DFT results

orthorhombic AlGa3N4 in Pmn2_1, No. 31, temperature: 300, grain: 50 by HSE06 hybrid DFT -> lattice thermal conductivity in its best direction at 300 K by the Boltzmann equation in HSE06 138.61 W/(m K), mean lattice thermal conductivity with one isotope of each element at 300 K by the Boltzmann equation in HSE06 145.60 W/(m K), share of the heat-carrying phonons' scattering that is by four-phonon collisions at 300 K by the Boltzmann equation in HSE06 2.8 %, free path beyond which half of the heat is carried at 300 K by the Boltzmann equation in HSE06 677.6 nm, lattice thermal conductivity along a at 300 K by the Boltzmann equation in HSE06 135.30 W/(m K), lattice thermal conductivity along b at 300 K by the Boltzmann equation in HSE06 133.32 W/(m K)
cubic WBe4O7 in F-43m, No. 216, temperature: 300 by HSE06 hybrid DFT -> lattice thermal conductivity in its best direction at 300 K by the Boltzmann equation in HSE06 39.95 W/(m K), mean lattice thermal conductivity with one isotope of each element at 300 K by the Boltzmann equation in HSE06 40.81 W/(m K), share of the heat-carrying phonons' scattering that is by four-phonon collisions at 300 K by the Boltzmann equation in HSE06 2.9 %, free path beyond which half of the heat is carried at 300 K by the Boltzmann equation in HSE06 139.8 nm, lattice thermal conductivity along a at 300 K by the Boltzmann equation in HSE06 39.95 W/(m K), lattice thermal conductivity along b at 300 K by the Boltzmann equation in HSE06 39.95 W/(m K)
triclinic Cr2PdF8 in P-1, No. 2, temperature: 300 by HSE06 hybrid DFT (remark: without scattering by spins) -> lattice thermal conductivity in its best direction at 300 K by the Boltzmann equation in HSE06 7.33 W/(m K), mean lattice thermal conductivity with one isotope of each element at 300 K by the Boltzmann equation in HSE06 5.91 W/(m K), lattice thermal conductivity along a at 300 K by the Boltzmann equation in HSE06 5.80 W/(m K), lattice thermal conductivity along b at 300 K by the Boltzmann equation in HSE06 6.86 W/(m K), lattice thermal conductivity along c at 300 K by the Boltzmann equation in HSE06 3.96 W/(m K)